First-principles data

compound  symmetry  method  volume of the conventional unit cell (6 atoms) [Å³]
Ga1 In2 P3  P3m1, #156  PET-OMat-S (machine-learned potential)  147.5